Compound  Space group  Case  Functional  Result
Rb2W3O9(TeO3)  P31c  at 600 K  r2SCAN meta-GGA  median vg (heat carriers, lowest-κ direction) 1.2 km s⁻¹; median relaxation time of heat-carrying phonons along the lowest-κ direction 1.6 ps
CuYSrSe2S  Cmcm, orthorhombic  at 300 K  r2SCAN meta-GGA  median heat-carrier speed in the most thermally conductive direction 1.7 km s⁻¹; median heat-carrier lifetime in the most thermally conductive direction 7.4 ps
sillimanite (Al2SiO5)  Pnma, orthorhombic  at 300 K  r2SCAN meta-GGA  median heat-carrier speed in the most thermally conductive direction 3.8 km s⁻¹; median heat-carrier lifetime in the most thermally conductive direction 9.3 ps
HfSnS4  P2/m  at 600 K  r2SCAN+rVV10  median heat-carrier speed in the most thermally conductive direction 2.6 km s⁻¹; median heat-carrier lifetime in the most thermally conductive direction 5.1 ps